DFT results

formula & symmetry & method & enthalpy of formation [eV per atom] \\
\hline
Rh$_{5}$Zr$_{2}$Si$_{3}$ & Cmc2$_{1}$ & r²SCAN & -1.00 \\